r²SCAN+D3(BJ) predicts that BiBaO₂Br in I4mm, No. 107 has a lowest optical phonon at the zone centre (negative if imaginary) of 68.00 cm⁻¹, a mean electronic relative permittivity of 4.668, a long-wavelength refractive index (mean over directions) of 2.160 and a birefringence (extraordinary less ordinary index) of -0.216.

DFT-HSE06 predicts that TiSc₂O₅ in Pnma, No. 62 has a calculated least direct gap of 4.91 eV and a calculated band gap with spin-orbit coupling of 4.87 eV.

r²SCAN with hybrid band edges predicts that amorphous Ca0.5La0.5O1.07N0.12 on 4H-SiC (remark: a learned potential made the glass) has a hole barrier of 0.857 eV.

DFT-r2SCAN predicts that TaGe₂ in P6₂22, No. 180 (remark: with spin-orbit coupling) has an energy above competing phases of 33 meV/atom.

r²SCAN+U+rVV10 predicts that MnRb₄Br₆ in R3̄c, No. 167 has a field gradient Vzz (Mn) of -0.038 ×10²¹ V/m², a field gradient's asymmetry (Mn) of 0.00, a quadrupole coupling size (Mn) of 0.302 MHz, a highest NQR line (Mn) of 0.091 MHz, a field gradient Vzz (Br) of 11.3 ×10²¹ V/m² and a field gradient's asymmetry (Br) of 0.22.

r²SCAN+rVV10 predicts that SnSi₂Te₆ in C2/c, No. 15 has a formation energy of -0.06 eV per atom.

DFT-r2SCAN gives Pd₄TiZr₂Sb₄ in I4̄2m, No. 121 an electronic permittivity of 18.4, an ionic permittivity of 3.17, a refractive index of 4.29, a birefringence of 0.070, a reflectance below the gap of 0.386 and an electronic polarisability of 50.0 Å³ per formula unit.

r²SCAN+rVV10 predicts that hexagonal ZnIn2S4 in P-3m1 (at 300 K) has a median speed (heat carriers along the best direction) of 1.9 km/s and a median lifetime (heat carriers along the best direction) of 12 ps.